compound & space group & theory & I–neighbour distance averaged over the 4 closest atoms [Å] \\
\hline
PbTl₂I₄ & C2/m, #12 & PBEsol & 3.351 \\